* PtFe₃Si₄ (R3): r2SCAN (remark: another spin order may be lower) total spin moment per formula unit 2.12 μB
* Mg₃SbN (R3̄m): r2SCAN total spin moment per formula unit 0.00 μB
* PuRbBrCl₃ (C2/m): r²SCAN+rVV10 total spin moment per formula unit 5.00 μB
* Ga₃ZnNi₆ (P2₁/m): r2SCAN total spin moment per formula unit 0.00 μB
* AlRh₁₂Fe₃ (P4/mmm): r2SCAN total spin moment per formula unit 4.23 μB
* InAsTe₃ (P2₁/m): r²SCANh total spin moment per formula unit 0.00 μB
* FeCo7 (P-6m2): r2SCAN total spin moment per formula unit 15.06 μB
* perovskite YTiO3 (Pnma): vdW-DF3-opt2 total spin moment per formula unit 1.0 μB